Computed values

r²SCAN+rVV10 run on TlIn₅S₆ in P2₁/m finished: field gradient Vzz (Tl) = 6.22 ×10²¹ V/m², field gradient's asymmetry (Tl) = 0.27
r2SCAN run on La₂Cu₄Al₃Sn in P4̄m2 finished: field gradient Vzz (La) = 5.61 ×10²¹ V/m², field gradient's asymmetry (La) = 0.60, quadrupole coupling size (La) = 28.0 MHz, highest NQR line (La) = 5.77 MHz, field gradient Vzz (Sn) = -12.1 ×10²¹ V/m², field gradient's asymmetry (Sn) = 0.00
r2SCAN run on Ca₃Zn₉Ge₂ in Immm finished: field gradient Vzz (Ge) = 5.81 ×10²¹ V/m², field gradient's asymmetry (Ge) = 0.04, quadrupole coupling size (Ge) = 27.5 MHz, highest NQR line (Ge) = 4.59 MHz
r2SCAN run on La2CoNi in P21/m finished: field gradient Vzz (Co) = 1.42 ×10²¹ V/m², field gradient's asymmetry (Co) = 0.06, quadrupole coupling size (Co) = 14.4 MHz, highest NQR line (Co) = 3.08 MHz, field gradient Vzz (Ni) = 2.52 ×10²¹ V/m², field gradient's asymmetry (Ni) = 0.80
r²SCAN+rVV10 run on Cs2RbScBr6 in Pmmn finished: field gradient Vzz (Cs) = 3.01 ×10²¹ V/m², field gradient's asymmetry (Cs) = 0.46, quadrupole coupling size (Cs) = 0.250 MHz, highest NQR line (Cs) = 0.052 MHz, field gradient Vzz (Rb) = -1.82 ×10²¹ V/m², field gradient's asymmetry (Rb) = 0.98
r2SCAN run on MgPd₅Al₂ in Pbam finished: field gradient Vzz (Mg) = 0.69 ×10²¹ V/m², field gradient's asymmetry (Mg) = 0.74, quadrupole coupling size (Mg) = 3.33 MHz, highest NQR line (Mg) = 0.919 MHz, field gradient Vzz (Al) = 0.64 ×10²¹ V/m², field gradient's asymmetry (Al) = 0.30
r2SCAN run on Y₂MgGa₃ in Fmmm finished: field gradient Vzz (Mg) = 2.31 ×10²¹ V/m², field gradient's asymmetry (Mg) = 0.09, quadrupole coupling size (Mg) = 11.1 MHz, highest NQR line (Mg) = 3.34 MHz
r2SCAN run on ordered Rb₀.₅Na₀.₅In₂ in P6/mmm finished: field gradient Vzz (Rb) = -1.44 ×10²¹ V/m², field gradient's asymmetry (Rb) = 0.00, quadrupole coupling size (Rb) = 4.64 MHz, highest NQR line (Rb) = 2.32 MHz, field gradient Vzz (Na) = 0.28 ×10²¹ V/m², field gradient's asymmetry (Na) = 0.00
r2SCAN run on Zr₂Ni₂Zn in P4/mbm finished: field gradient Vzz (Zr) = -4.79 ×10²¹ V/m², field gradient's asymmetry (Zr) = 0.19, quadrupole coupling size (Zr) = 20.4 MHz, highest NQR line (Zr) = 6.07 MHz, field gradient Vzz (Ni) = 5.70 ×10²¹ V/m², field gradient's asymmetry (Ni) = 0.04
r2SCAN run on Ra4ZrRu3O12 in R-3m finished: field gradient Vzz (Zr) = 1.95 ×10²¹ V/m², field gradient's asymmetry (Zr) = 0.01, quadrupole coupling size (Zr) = 8.30 MHz, highest NQR line (Zr) = 2.49 MHz
r²SCAN+U run on MgNiMnF₆ in P3̄1c finished: field gradient Vzz (F) = -6.74 ×10²¹ V/m², field gradient's asymmetry (F) = 0.81
r2SCAN run on LaAg₂Al in Pnma finished: field gradient Vzz (Al) = -0.92 ×10²¹ V/m², field gradient's asymmetry (Al) = 0.75, quadrupole coupling size (Al) = 3.27 MHz, highest NQR line (Al) = 0.900 MHz
r2SCAN run on Y₃Zr₃NbN₈ in R3̄m finished: field gradient Vzz (Nb) = 0.41 ×10²¹ V/m², field gradient's asymmetry (Nb) = 0.00, quadrupole coupling size (Nb) = 3.20 MHz, highest NQR line (Nb) = 0.534 MHz
r2SCAN run on EuNiIO₆ in P312 finished: field gradient Vzz (Ni) = 1.26 ×10²¹ V/m², field gradient's asymmetry (Ni) = 0.05, quadrupole coupling size (Ni) = 4.94 MHz, highest NQR line (Ni) = 2.47 MHz, field gradient Vzz (I) = 1.58 ×10²¹ V/m², field gradient's asymmetry (I) = 0.59
r2SCAN run on TiIrGe in P-62c finished: field gradient Vzz (Ti) = -3.05 ×10²¹ V/m², field gradient's asymmetry (Ti) = 0.32, quadrupole coupling size (Ti) = 18.2 MHz, highest NQR line (Ti) = 3.86 MHz, field gradient Vzz (Ge) = 4.17 ×10²¹ V/m², field gradient's asymmetry (Ge) = 0.80
r2SCAN run on TbPd₂Ge in Pnma finished: field gradient Vzz (Pd) = -5.83 ×10²¹ V/m², field gradient's asymmetry (Pd) = 0.53, quadrupole coupling size (Pd) = 93.0 MHz, highest NQR line (Pd) = 26.6 MHz, field gradient Vzz (Ge) = 5.22 ×10²¹ V/m², field gradient's asymmetry (Ge) = 0.75
r2SCAN run on Mg₄Pd₂GeSi in P6̄m2 finished: field gradient Vzz (Ge) = 15.2 ×10²¹ V/m², field gradient's asymmetry (Ge) = 0.00, quadrupole coupling size (Ge) = 72.2 MHz, highest NQR line (Ge) = 12.0 MHz, field gradient Vzz (Si) = 5.51 ×10²¹ V/m², field gradient's asymmetry (Si) = 0.00
r2SCAN run on V₂Pd₃ in I4/mmm finished: field gradient Vzz (V) = 2.98 ×10²¹ V/m², field gradient's asymmetry (V) = 0.55, quadrupole coupling size (V) = 3.75 MHz, highest NQR line (V) = 0.779 MHz
r²SCAN+rVV10 run on CsNaTl₂I₄ in P2/m finished: field gradient Vzz (Cs) = -3.09 ×10²¹ V/m², field gradient's asymmetry (Cs) = 0.34, quadrupole coupling size (Cs) = 0.256 MHz, highest NQR line (Cs) = 0.054 MHz, field gradient Vzz (Na) = -0.127 ×10²¹ V/m², field gradient's asymmetry (Na) = 0.80
r²SCAN+rVV10 run on C₉H₁₈S₂Te in P2₁ finished: field gradient Vzz (Te) = -83.2 ×10²¹ V/m², field gradient's asymmetry (Te) = 0.47
r2SCAN run on Au₄InSn₅ in Immm finished: field gradient Vzz (In) = 28.0 ×10²¹ V/m², field gradient's asymmetry (In) = 0.42, quadrupole coupling size (In) = 523 MHz, highest NQR line (In) = 85.8 MHz
r2SCAN run on USbS in P4/nmm finished: field gradient Vzz (Sb) = -36.9 ×10²¹ V/m², field gradient's asymmetry (Sb) = 0.00, quadrupole coupling size (Sb) = 484 MHz, highest NQR line (Sb) = 145 MHz, field gradient Vzz (S) = -3.01 ×10²¹ V/m², field gradient's asymmetry (S) = 0.00
r2SCAN run on Ca₂RhSn₈ in P4/mmm finished: field gradient Vzz (Ca) = 0.50 ×10²¹ V/m², field gradient's asymmetry (Ca) = 0.00, quadrupole coupling size (Ca) = 0.489 MHz, highest NQR line (Ca) = 0.105 MHz, field gradient Vzz (Rh) = 0.78 ×10²¹ V/m², field gradient's asymmetry (Rh) = 0.00
r2SCAN run on Zr₅W in Cm finished: field gradient Vzz (W) = 6.76 ×10²¹ V/m², field gradient's asymmetry (W) = 0.64